| Compound | Symmetry | System | Functional | Remark | Calculated band gap [eV] | measured |
|---|---|---|---|---|---|---|
| Cu4Co4YLaAs4 | Pm, monoclinic | - | PBE | - | 0.00 | - |
| TiSiO4 | I-4m2, tetragonal | -1.2% uniaxial strain along [110] | HSE06 | - | 3.62 | - |
| GaPdY | Pnma, orthorhombic | - | r2SCAN | - | 0.00 | - |
| Cu3K3Se2S | Cmcm, orthorhombic | - | an optimally tuned hybrid with spin-orbit coupling | - | 2.32 | - |
| rocksalt PbS | - | at 1.5 GPa | PBEsol | doubtful: the gap is so narrow that the bands may be crossed or inverted | 0.10 | PbS (Fm-3m) at ambient pressure: band gap 0.41 eV (bulk) |
| Zr5MnSb3 | P-62m | - | r2SCAN | - | 0.00 | - |
| rock-salt PbSe | Fm-3m | -1.5% biaxial strain in the (111) plane, other dimensions held | PBE0 | - | 1.11 | unstrained PbSe (NaCl type, Fm-3m): band gap 0.26 eV (at L) |
| hexagonal La2O3 | P-3m1, trigonal | +2.4% biaxial strain in the (0001) plane | HSE06@PBE | - | 5.44 | unstrained La2O3 (P-3m1): band gap 6.0 eV |
| B11 AgZr | - | at 6 GPa | LDA | - | 0.00 | - |
| rock-salt SrS | Fm-3m | - | GW (G0W0 from PBEsol) | - | 3.96 | band gap 4.3 eV (face-centred cubic) |
| CsBrF2 | P4/mmm, tetragonal | - | HSE06 | - | 4.23 | - |
| CdThSbN | P4/nmm, tetragonal | - | HSE06 | - | 0.85 | - |
| cubic perovskite BaGeO3 | Pm-3m, cubic | - | HSE06 | - | 0.88 | - |
| PaO2Br | Cmcm, orthorhombic | - | HSE06 | - | 3.89 | - |
| zincblende SiGe | - | at 0.5 GPa | PBE0 | - | 1.85 | Si0.5Ge0.5 (alloy, amorphous): optical gap 1.45 eV (film, hydrogenated a-Si,Ge:H, about 50 at.% Ge, glow discharge, Tauc plot) |
| TaW | P4/nmm | 2 + 2 superlattice | WC | - | 0.00 | - |